{"formula": "Ag1 Sn4 Sr2 Zn3", "sg": "P-4m2, No. 115", "xc": "DFT-r2SCAN", "energy above hull [meV/atom]": 2, "cohesive energy [eV/atom]": 2.79, "states at Fermi level [per eV per atom]": 0.30, "unenhanced Sommerfeld coefficient [mJ/(mol K²)]": 7.1, "density [g/cm³]": 6.44, "formation energy with spin-orbit coupling [eV/atom]": -0.394}
{"formula": "Nb6VW2", "sg": "C2/m", "xc": "DFT-r2SCAN", "energy above hull [meV/atom]": 50, "cohesive energy [eV/atom]": 6.57, "states at Fermi level [per eV per atom]": 1.10, "unenhanced Sommerfeld coefficient [mJ/(mol K²)]": 23.22, "density [g/cm³]": 10.63, "formation energy with spin-orbit coupling [eV/atom]": 0.015}
{"formula": "Ga1 Hf2 Zn2", "sg": "Cmmm, No. 65", "xc": "DFT-r2SCAN", "energy above hull [meV/atom]": 71, "cohesive energy [eV/atom]": 4.05, "states at Fermi level [per eV per atom]": 0.39, "unenhanced Sommerfeld coefficient [mJ/(mol K²)]": 4.55, "density [g/cm³]": 10.87, "formation energy with spin-orbit coupling [eV/atom]": -0.342}
{"formula": "S8 Sc1 Sr3 Y3", "sg": "R-3m, No. 166", "xc": "DFT-r2SCAN", "energy above hull [meV/atom]": 34, "cohesive energy [eV/atom]": 5.39, "states at Fermi level [per eV per atom]": 0.27, "unenhanced Sommerfeld coefficient [mJ/(mol K²)]": 9.6, "density [g/cm³]": 3.72}
{"formula": "B1 Pt2 Yb1", "sg": "P6_222, No. 180", "xc": "DFT-r2SCAN", "energy above hull [meV/atom]": 0.0, "cohesive energy [eV/atom]": 5.88, "states at Fermi level [per eV per atom]": 1.35, "unenhanced Sommerfeld coefficient [mJ/(mol K²)]": 12.72, "density [g/cm³]": 14.84, "formation energy with spin-orbit coupling [eV/atom]": -0.983}
{"formula": "B1 Mg8 Ni4", "sg": "Fd-3m, No. 227", "xc": "DFT-r2SCAN", "energy above hull [meV/atom]": 0.0, "cohesive energy [eV/atom]": 3.13, "states at Fermi level [per eV per atom]": 0.29, "unenhanced Sommerfeld coefficient [mJ/(mol K²)]": 9.0, "density [g/cm³]": 3.50}
{"formula": "Au6 Pd5 Ti1", "sg": "Cmmm, No. 65", "xc": "DFT-r2SCAN", "energy above hull [meV/atom]": 48, "cohesive energy [eV/atom]": 4.05, "states at Fermi level [per eV per atom]": 0.45, "unenhanced Sommerfeld coefficient [mJ/(mol K²)]": 12.6, "density [g/cm³]": 15.12, "formation energy with spin-orbit coupling [eV/atom]": -0.261}
{"formula": "Cu4 Sc3 Zn2", "sg": "C2/m, No. 12", "xc": "DFT-r2SCAN", "energy above hull [meV/atom]": 61, "cohesive energy [eV/atom]": 3.65, "states at Fermi level [per eV per atom]": 0.63, "unenhanced Sommerfeld coefficient [mJ/(mol K²)]": 13.50, "density [g/cm³]": 5.95}
{"formula": "HfPtAu2", "sg": "Pmmn", "xc": "DFT-r2SCAN", "energy above hull [meV/atom]": 21, "cohesive energy [eV/atom]": 5.44, "states at Fermi level [per eV per atom]": 0.38, "unenhanced Sommerfeld coefficient [mJ/(mol K²)]": 3.64, "density [g/cm³]": 18.35, "formation energy with spin-orbit coupling [eV/atom]": -0.724}
{"formula": "K2 O6 Ta1 W1", "sg": "Fm-3m, No. 225", "xc": "r2SCAN+U", "energy above hull [meV/atom]": 21, "states at Fermi level [per eV per atom]": 0.13, "unenhanced Sommerfeld coefficient [mJ/(mol K²)]": 3.2, "density [g/cm³]": 7.20, "states at Fermi level with spin-orbit coupling [per eV per atom]": 0.16}
{"formula": "Y5IrAu2", "sg": "Pbam", "xc": "DFT-r2SCAN", "energy above hull [meV/atom]": 13, "cohesive energy [eV/atom]": 5.10, "states at Fermi level [per eV per atom]": 0.80, "unenhanced Sommerfeld coefficient [mJ/(mol K²)]": 14.96, "density [g/cm³]": 8.46, "formation energy with spin-orbit coupling [eV/atom]": -0.799}
{"formula": "C3 Ga3 Ti4 W2", "sg": "C2/c, No. 15", "xc": "DFT-r2SCAN", "energy above hull [meV/atom]": 0.0, "cohesive energy [eV/atom]": 6.16, "states at Fermi level [per eV per atom]": 0.31, "unenhanced Sommerfeld coefficient [mJ/(mol K²)]": 8.9, "density [g/cm³]": 8.38, "formation energy with spin-orbit coupling [eV/atom]": -0.651}
{"formula": "Au1 Cr1 Cu1 Mn1", "sg": "I-4m2, No. 119", "xc": "DFT-r2SCAN", "energy above hull [meV/atom]": 39, "cohesive energy [eV/atom]": 3.64, "states at Fermi level [per eV per atom]": 0.42, "unenhanced Sommerfeld coefficient [mJ/(mol K²)]": 3.96, "density [g/cm³]": 10.48, "formation energy with spin-orbit coupling [eV/atom]": -0.152}
{"formula": "Sn1 Ta1", "sg": "P2_13, No. 198", "xc": "DFT-r2SCAN", "energy above hull [meV/atom]": 109, "cohesive energy [eV/atom]": 5.56, "states at Fermi level [per eV per atom]": 0.34, "unenhanced Sommerfeld coefficient [mJ/(mol K²)]": 1.62, "density [g/cm³]": 12.51, "formation energy with spin-orbit coupling [eV/atom]": 0.040}
{"formula": "Co1 Fe2 Ni5", "sg": "Pbam, No. 55", "xc": "DFT-r2SCAN", "energy above hull [meV/atom]": 10, "cohesive energy [eV/atom]": 4.78, "states at Fermi level [per eV per atom]": 0.39, "unenhanced Sommerfeld coefficient [mJ/(mol K²)]": 7.36, "density [g/cm³]": 8.87}
{"formula": "Al4 La2 Mg1 Zn3", "sg": "P-4m2, No. 115", "xc": "DFT-r2SCAN", "energy above hull [meV/atom]": 36, "cohesive energy [eV/atom]": 3.26, "states at Fermi level [per eV per atom]": 0.34, "unenhanced Sommerfeld coefficient [mJ/(mol K²)]": 7.9, "density [g/cm³]": 4.84}
{"formula": "Ge1 Nb1 Pd4", "sg": "C2/c, No. 15", "xc": "DFT-r2SCAN", "energy above hull [meV/atom]": 93, "cohesive energy [eV/atom]": 4.84, "states at Fermi level [per eV per atom]": 0.55, "unenhanced Sommerfeld coefficient [mJ/(mol K²)]": 7.80, "density [g/cm³]": 10.76}
{"formula": "Si1 Y1 Zn1", "sg": "P6_3/mmc, No. 194", "xc": "DFT-r2SCAN", "energy above hull [meV/atom]": 8, "cohesive energy [eV/atom]": 4.14, "states at Fermi level [per eV per atom]": 0.44, "unenhanced Sommerfeld coefficient [mJ/(mol K²)]": 3.12, "density [g/cm³]": 5.17}
{"formula": "Au2 Ga1 Zn3", "sg": "Pmc2_1, No. 26", "xc": "DFT-r2SCAN", "energy above hull [meV/atom]": 50, "cohesive energy [eV/atom]": 2.51, "states at Fermi level [per eV per atom]": 0.27, "unenhanced Sommerfeld coefficient [mJ/(mol K²)]": 3.78, "density [g/cm³]": 11.16, "formation energy with spin-orbit coupling [eV/atom]": -0.169}
{"formula": "Ho2YbSe4", "sg": "Pnma", "xc": "r2SCAN+rVV10", "remark": "4f levels left out", "energy above hull [meV/atom]": 0.0, "states at Fermi level [per eV per atom]": 0.36, "unenhanced Sommerfeld coefficient [mJ/(mol K²)]": 6.02, "density [g/cm³]": 7.58, "formation energy with spin-orbit coupling [eV/atom]": -2.212}
{"formula": "Y4Bi2AsP", "sg": "P2/m", "xc": "r2SCAN+rVV10", "energy above hull [meV/atom]": 41, "cohesive energy [eV/atom]": 5.09, "states at Fermi level [per eV per atom]": 0.14, "unenhanced Sommerfeld coefficient [mJ/(mol K²)]": 2.72, "density [g/cm³]": 6.74, "formation energy with spin-orbit coupling [eV/atom]": -1.454}
{"formula": "La2 Ru1 Zn4", "sg": "P4/nmm, No. 129", "xc": "DFT-r2SCAN", "energy above hull [meV/atom]": 0.0, "cohesive energy [eV/atom]": 3.25, "states at Fermi level [per eV per atom]": 0.25, "unenhanced Sommerfeld coefficient [mJ/(mol K²)]": 4.13, "density [g/cm³]": 7.63}
{"formula": "Hf4Fe3Al16", "sg": "P4/mmm", "xc": "DFT-r2SCAN", "energy above hull [meV/atom]": 93, "cohesive energy [eV/atom]": 4.52, "states at Fermi level [per eV per atom]": 0.30, "unenhanced Sommerfeld coefficient [mJ/(mol K²)]": 16.1, "density [g/cm³]": 5.94, "formation energy with spin-orbit coupling [eV/atom]": -0.304}
{"formula": "Zr2RhPt9", "sg": "P4/mmm", "xc": "DFT-r2SCAN", "energy above hull [meV/atom]": 45, "cohesive energy [eV/atom]": 6.38, "states at Fermi level [per eV per atom]": 0.73, "unenhanced Sommerfeld coefficient [mJ/(mol K²)]": 20.5, "density [g/cm³]": 17.79, "formation energy with spin-orbit coupling [eV/atom]": -0.698}